DFT (r2SCAN) gives CaAlTaO5 (C2/c) a % change in a per 1% change in cell volume of 0.63, a percent change in lattice parameter b per 1% change in volume of 0.15 and a percent change in lattice parameter c per 1% change in volume of 0.39.

DFT (r2SCAN) predicts that barium titanium oxide (BaTi4O9) (#59) has a % change in a per 1% change in cell volume of 0.21, a percent change in lattice parameter b per 1% change in volume of 0.38 and a percent change in lattice parameter c per 1% change in volume of 0.41.

r²SCAN+rVV10 gives cesium lutetium sulfide (CsLuS2) (#166) a % change in a per 1% change in cell volume of 0.36 and a percent change in lattice parameter c per 1% change in volume of 0.29.

r²SCAN+rVV10 predicts that InGeS3 (P-31m) has a % change in a per 1% change in cell volume of 0.12 and a percent change in lattice parameter c per 1% change in volume of 0.77.